Calculated properties

Q: What does DFT-r2SCAN give for FeCo2Ir2 (space group R-3m)?
A: The volume of the unit cell (hexagonal axes, Z = 3) is 189.6 Å³.

Q: What does DFT-PBEsol give for La2Pd4PtAu3Ag2 (space group Pm)?
A: The conventional cell volume is 223.0 Å³, the number of atoms in the cell is 12 and the volume per atom is 18.58 Å³.

Q: What does PET-OMat-S (machine-learned potential) give for BiFe2AlO6 (space group R3)?
A: The unit cell volume (hexagonal axes, Z = 3) is 343.2 Å³.

Task: estimate the DFT-PBEsol result for ordered CdS0.5Se0.5 (space group I-42d).
Answer: cell volume (16 atoms) 423.3 Å³

Q: What does DFT-r2SCAN give for CoNbN2 (space group P63mc)?
A: The volume of the conventional unit cell is 86.64 Å³ and the number of formula units Z is 2.

Task: estimate the DFT-r2SCAN result for Li2MnTl (space group Fm-3m).
Answer: cell volume (16 atoms) 271.2 Å³

Q: What does DFT-r2SCAN give for KGaF4 (space group P4/mmm) (remark: doubtful: two programs disagree under PBEsol)?
A: The cell volume (Z = 1) is 90.31 Å³ and the volume per atom is 15.05 Å³.

Task: estimate the DFT-PBE result for Ta3AlC2 MAX phase.
Answer: unit cell volume 158.9 Å³, number of formula units Z 2 and volume per atom 13.25 Å³